HSE gives Al2O3 (space group Pbcn) a lattice thermal conductivity along a at 300 K by the Boltzmann equation in HSE06 of 19.51 W/(m K), a lattice thermal conductivity along b at 300 K by the Boltzmann equation in HSE06 of 23.31 W/(m K), a lattice thermal conductivity along c at 300 K by the Boltzmann equation in HSE06 of 19.75 W/(m K), a free path beyond which half of the heat is carried at 300 K by the Boltzmann equation in HSE06 of 30.2 nm, a mean lattice thermal conductivity with one isotope of each element at 300 K by the Boltzmann equation in HSE06 of 20.91 W/(m K) and a share of the heat-carrying phonons' scattering that is by four-phonon collisions at 300 K by the Boltzmann equation in HSE06 of 2.9 %. In experiments on Al2O3 (corundum, R-3c), the thermal conductivity is 0.3 W/(cm K) (in the basal plane, 298 K). In experiments on Al2O3 (sapphire, R-3c), the thermal conductivity is 0.42 W/(cm K) (single crystal, along c).
HSE predicts that tetragonal B1 Cu2 Ga1 S4 (space group I-4) has a lattice thermal conductivity along a at 300 K by the Boltzmann equation in HSE06 of 5.83 W/(m K), a lattice thermal conductivity along b at 300 K by the Boltzmann equation in HSE06 of 5.83 W/(m K), a lattice thermal conductivity along c at 300 K by the Boltzmann equation in HSE06 of 6.15 W/(m K), a free path beyond which half of the heat is carried at 300 K by the Boltzmann equation in HSE06 of 126.8 nm, a mean lattice thermal conductivity with one isotope of each element at 300 K by the Boltzmann equation in HSE06 of 6.01 W/(m K) and a share of the heat-carrying phonons' scattering that is by four-phonon collisions at 300 K by the Boltzmann equation in HSE06 of 10.2 %.
HSE predicts that orthorhombic O6 Sn2 Zr1 (space group Pca21) has a lattice thermal conductivity along a at 300 K by the Boltzmann equation in HSE06 of 11.15 W/(m K), a lattice thermal conductivity along b at 300 K by the Boltzmann equation in HSE06 of 12.14 W/(m K), a lattice thermal conductivity along c at 300 K by the Boltzmann equation in HSE06 of 14.17 W/(m K), a free path beyond which half of the heat is carried at 300 K by the Boltzmann equation in HSE06 of 78.1 nm, a mean lattice thermal conductivity with one isotope of each element at 300 K by the Boltzmann equation in HSE06 of 12.79 W/(m K) and a share of the heat-carrying phonons' scattering that is by four-phonon collisions at 300 K by the Boltzmann equation in HSE06 of 3.0 %.